With r²SCAN, we obtain for Co2 Ta1 Ti1 [Fm-3m] a magnetic moment at the Ti site of 0.05 Bohr magnetons, a magnetic moment at the Ta site of 0.04 Bohr magnetons and a magnetic moment at the Co site of 1.50 Bohr magnetons.
With GGA-PBEsol, we obtain for V4C2SnPb [P-6m2] a stiffness matrix element C44 of 78.45 GPa, a Poisson's ratio (Voigt–Reuss–Hill average) of 0.276, a polycrystalline longitudinal sound velocity of 5.479 km/s, a S-wave velocity of the polycrystalline material of 3.048 km/s and a Debye temperature derived from elastic moduli of 423.7 K.
With r²SCAN, we obtain for CoNi12Ga3 [P4/mmm] a n(Co 3d) per atom summed over filled states of 7.7, an E<sub>F</sub>-referenced center of mass of the occupied Co 3d partial DOS of -3.01 eV, a n(Ni 3d) per atom summed over filled states of 8.8, an E<sub>F</sub>-referenced center of mass of the occupied Ni 3d partial DOS of -2.13 eV, a n(Ga 4s) per atom summed over filled states of 1.3 and an E<sub>F</sub>-referenced center of mass of the occupied Ga 4s partial DOS of -7.52 eV.
With GAM, we obtain for Au2 In2 Pd3 Sn1(11-20) [R3m] (11.1 Å film) a work function of 4.29 eV.
With r2SCAN+rVV10, we obtain for Cl1 H2 Y1 [R-3m] an enthalpy of formation of -1.45 eV/atom.
With r²SCAN, we obtain for Co2 Nb1 Pd1 [P4/mmm] a Co–Pd nearest-neighbor distance of 2.62 angstrom and a Nb–Co nearest-neighbor distance of 2.62 angstrom.
Calculations on a neutral oxygen vacancy (V<sub>O</sub>) in alpha-tungstic oxide [P4/ncc] (site 4c at 0.25 0.25 0.5, O-rich) with r²SCAN yield a defect formation enthalpy ΔH<sub>f</sub> of 2.50 eV.
With r2SCAN+rVV10, we obtain for Eu2 S2 Si1 Te2 [P2<sub>1</sub>/m] a Si–S nearest-neighbor distance of 2.13 angstrom, a Si–Te nearest-neighbor distance of 2.49 angstrom and a Eu–S nearest-neighbor distance of 2.99 angstrom.
With r²SCAN, we obtain for O6 Sn1 Ti2 [P-31m] an enthalpy of formation of -2.81 eV/atom.
With HSEsol, we obtain for TiNb2Sn [P42/mmc] a computed bandgap of 0.00 eV.
Calculations on Li2 Pa1 Pb3 S6 [C2/m] with r²SCAN yield a magnetic moment at the Pa site of 0.94 Bohr magnetons.
With MACE-MPA-0 (machine-learned potential), we obtain for PbSnMgTe3 [C2/m] (C2 order with 57% unlike pairs) (remark: doubtful: a label or description may not fit the structure that was computed) an enthalpy of formation of -0.51 eV/atom.
Calculations on GaAl2N3 [Cc] with GGA-PBEsol yield an average volume per atom of 10.8 Å^3/atom.
Calculations on Al4 As3 Cd1 Sb1 Se1 [Pm] (+0.75% biaxial strain in the (100) plane) with r²SCAN yield an average volume per atom of 25.4 Å^3/atom.
Calculations on Cr<sub>2</sub>(CN<sub>2</sub>)<sub>3</sub> (chromium(III) carbodiimide) [R-3c] with r2SCAN and HSE06 yield a highest polar LO phonon frequency of 2226 cm⁻¹.
Calculations on Ag1 Bi1 F4 [I4<sub>1</sub>/amd] (+2.4% biaxial strain in the (001) plane) with r2SCAN+SOC yield a strain energy per atom of 6.277 meV per atom and a half-trace of the in-plane stress tensor (compression negative) of 2.730 GPa.
With r2SCAN+U+rVV10, we obtain for Cl5 Mo1 O1 Rb2 [I4mm] a spacing between the uppermost valence band and the next one of like spin of 0.00 eV.
Calculations on Be1 H5 Rb3 [I4/mcm] with r²SCAN yield a hull distance of 8 meV per atom, a cohesive energy (E<sub>coh</sub>) of 2.31 eV/atom and a ρ of 2.72 g cm⁻³.
Calculations on Cl5 Na2 Te1 [Cmcm] with r2SCAN+rVV10 yield an absorptive part of the interband relative permittivity at 0.5 eV of 0.00, an absorptive part of the interband relative permittivity at 0.75 eV of 0.00, an absorptive part of the interband relative permittivity at 1 eV of 0.01, an absorptive part of the interband relative permittivity at 1.25 eV of 0.05, an absorptive part of the interband relative permittivity at 1.5 eV of 0.07 and an absorptive part of the interband relative permittivity at 2 eV of 0.07.
With r²SCAN, we obtain for Ru6 Ta1 Ti5 [Immm] an enthalpy of formation of -0.78 eV/atom.
With r²SCAN, we obtain for a small electron polaron in Ca4 O9 Ta2 [P2<sub>1</sub>/c] an energy gain upon self-trapping of 0.35 eV, a level position below the CBM of 1.15 eV, a lattice deformation energy of 0.80 eV and an activation energy for hopping of 0.05 eV.
Calculations on ordered ZnSn<sub>0.5</sub>Si<sub>0.5</sub>As<sub>2</sub> [I-4] (at 600 K) with r²SCAN yield an a-axis lattice thermal conductivity of a single 100 nm grain of 3.8 W/(m·K), an intragranular κ<sub>lat</sub> along the b axis (grain size 100 nm) of 3.8 W/(m·K) and a c-axis lattice thermal conductivity of a single 100 nm grain of 3.3 W/(m·K).
Calculations on Fm-3m TiN (100) on a F-43m InAs (100) substrate with r2SCAN+rVV10 (remark: this method failed a lab check: work of separation) yield a W<sub>sep</sub> of 1.02 J m⁻².
With r²SCAN, we obtain for a neutral Ni vacancy in LaScNi2Sn2 [C2/m] (24-atom cell, from the pure elements) a defect formation enthalpy ΔH<sub>f</sub> of 1.01 eV.